1. mazorite (Ba3O8P2): DFT-r2SCAN unit cell volume (hexagonal axes) 574.5 Å³, number of atoms in the cell 39
2. AuMoPtTa in Pmmm: DFT (LDA) unit-cell volume 62.38 Å³, number of formula units Z 1, volume per atom 15.60 Å³
3. AgSi2SrZn2 in P-3m1: optB86b-vdW conventional cell volume 115.6 Å³, number of atoms in the cell 6
4. MnNTi in I-4m2: MACE-MPA-0 (machine-learned potential) unit cell volume (Z = 4) 136.7 Å³
5. AsBeCs in P4/nmm: DFT-PBEsol cell volume V (Z = 2) 152.3 Å³
6. Al2Ir4MgZn in I4/mmm: OFR2 conventional cell volume 217.3 Å³, number of formula units Z 2
7. Co2Lu in I41/amd: DFT-r2SCAN unit cell volume (12 atoms) 175.6 Å³
8. BaY2Te4 in Pnma: DFT-HSE06 unit cell volume (Z = 4) 998.2 Å³, volume per atom 35.65 Å³
9. SiTeI in C2/m: r²SCAN+rVV10 cell volume V 423.8 Å³, number of formula units Z 4
10. In4S3Te in Fmm2: HISS cell volume 893.6 Å³, number of formula units Z 4
11. In3Ga3S3Te2Se in P31m: r²SCAN+D3(BJ) volume of the conventional unit cell (12 atoms) 329.2 Å³
12. CaGa2Pt4Y in P-6m2: N12 unit-cell volume (8 atoms) 148.0 Å³, volume per atom 18.50 Å³